Calculated properties

Within r2SCAN+rVV10, Mg3Sc2O6 [R3m] is found to have a volume of the conventional unit cell (hexagonal axes) of 397.7 Å³ and a number of formula units Z of 3.

SnIn2Pd2RhY3 [No. 38] was studied in r²SCAN, where its conventional cell volume equals 387.2 Å³ and its number of atoms in the cell equals 18.

Within r²SCAN, TcEuH8 [No. 38] is found to have a conventional cell volume of 178.6 Å³, a number of atoms in the cell of 20 and a volume per atom of 8.930 Å³.

Within r2SCAN+D3(BJ), YSmO2Br2 [No. 74] is found to have a unit-cell volume (24 atoms) of 487.5 Å³.

Within GGA-PBEsol, Pd2SrAs2 [No. 139] is found to have a cell volume V (10 atoms) of 194.8 Å³.

NiLaBN [No. 129] was studied in r²SCAN, where its conventional cell volume (Z = 2) equals 103.8 Å³ and its volume per atom equals 12.98 Å³.

Within r²SCAN, MgCu5 [C2/m] is found to have a cell volume V (12 atoms) of 148.8 Å³.

Within r²SCAN, NbIr2Si [No. 63] is found to have a unit-cell volume (16 atoms) of 236.2 Å³ and a volume per atom of 14.76 Å³.

Within r2SCAN+rVV10, IrTb6I10 [No. 2] is found to have a conventional cell volume of 626.1 Å³ and a number of formula units Z of 1.

Within r2SCAN+U, trirutile FeNiLiF6 [No. 102] is found to have a unit-cell volume (18 atoms) of 195.5 Å³.

zinc-blende CdSe [F-43m] was studied in MS2, where its unit cell volume (8 atoms) equals 227.9 Å³.

Within GGA-PBEsol, Ca2Ir2In [Immm] is found to have a volume of the conventional unit cell (Z = 2) of 215.3 Å³ and a volume per atom of 21.53 Å³.

Within r2SCAN+D3(BJ), C3H9ClSn [P21/m] is found to have a volume of the conventional unit cell (28 atoms) of 323.8 Å³.

ordered Sn0.125Ge0.125Si0.75 [No. 8] was studied in r²SCAN, where its volume of the conventional unit cell (16 atoms) equals 353.0 Å³.

ordered AlP0.75Sb0.25 [No. 8] was studied in GGA-PBE, where its unit-cell volume (16 atoms) equals 367.3 Å³.

BaPb2Te3 [P-3m1] was studied in PET-OMAD-S (machine-learned potential), where its cell volume equals 217.7 Å³ and its number of atoms in the cell equals 6.

GaAuAg2F6 [No. 12] was studied in PET-MAD-S 1.6 (machine-learned potential), where its cell volume (20 atoms) equals 279.3 Å³.

Within DFT-LDA, RuPdBaGe2 [No. 119] is found to have a unit cell volume (10 atoms) of 202.5 Å³.

Within GGA-PBE, cubic ZrBaO3 is found to have a unit cell volume (Z = 1) of 75.43 Å³.

C4Se6 [No. 14] was studied in r2SCAN+D3(BJ) (remark: doubtful: it relaxed to a cell whose proportions differ from the given one's by over 8%), where its unit cell volume (20 atoms) equals 436.4 Å³.

Within r²SCAN, PtNaGe [No. 62] is found to have a cell volume V of 218.4 Å³ and a number of formula units Z of 4.

NbSi4C5 [No. 119] was studied in GFN1-xTB (tight binding), where its volume of the conventional unit cell (Z = 2) equals 236.3 Å³ and its volume per atom equals 11.82 Å³.

Ca2ZnAsN [Imma] was studied in HSE, where its unit cell volume (20 atoms) equals 369.4 Å³.

Within HSE12+SOC, TaSi2C3 [No. 186] is found to have a volume of the unit cell (12 atoms) of 138.2 Å³.